Calculated properties

crystal & symmetry & case & theory & isomeric shift of Sb referred to InSb [mm/s] & Sb quadrupole interaction eQV_zz [mm/s] & electric field gradient (EFG) Vzz at antimony nuclei [×10²¹ V/m²] & Sb-site field-gradient asymmetry parameter \\
\hline
FeSr3SbO7 & I4mm & 121Sb Mössbauer spectrum & DFT (r2SCAN) & 8.25 & 8.21 & -18.7 & 0.00 \\